BaMo3Se3 (space group P63/m) / r2SCAN meta-GGA / CIE 1976 lightness 68 / a* -2 / b* coordinate in CIELAB colour space -2 / C*ab 3
Zn2Ga4Al5 (space group P-1) / r2SCAN meta-GGA / CIE 1976 lightness 95 / a* 0.00 / b* coordinate in CIELAB colour space 0.00 / C*ab 0.00
Sr7Ge3N2 (space group Cmmm) / r2SCAN meta-GGA / CIE 1976 lightness 68 / a* -1 / b* coordinate in CIELAB colour space 1 / C*ab 2
Cu2Zn6Al (space group C2/m) / r2SCAN meta-GGA / CIE 1976 lightness 93 / a* -1 / b* coordinate in CIELAB colour space 3 / C*ab 3
Pd2Pt8Al (space group Immm) / r2SCAN meta-GGA / CIE 1976 lightness 88 / a* 0.00 / b* coordinate in CIELAB colour space 5 / C*ab 5
ScIrSi3 (space group I4mm) / r2SCAN meta-GGA / CIE 1976 lightness 82 / a* -1 / b* coordinate in CIELAB colour space -1 / C*ab 1
ScAuZnGa (space group F-43m) / r2SCAN meta-GGA / CIE 1976 lightness 81 / a* 4 / b* coordinate in CIELAB colour space 0.00 / C*ab 4
Mn3Al5 (space group I4/mmm) / r2SCAN meta-GGA / CIE 1976 lightness 80 / a* -1 / b* coordinate in CIELAB colour space 3 / C*ab 3
La6ScSe8 (space group Fm-3m) / r2SCAN+rVV10 / CIE 1976 lightness 45 / a* -7 / b* coordinate in CIELAB colour space 5 / C*ab 8
YRuGa3 (space group Pm-3m) / r2SCAN meta-GGA / CIE 1976 lightness 78 / a* -2 / b* coordinate in CIELAB colour space 3 / C*ab 4
Zn17Al2 (space group R-3m) / r2SCAN meta-GGA / CIE 1976 lightness 93 / a* 0.00 / b* coordinate in CIELAB colour space 0.00 / C*ab 0.00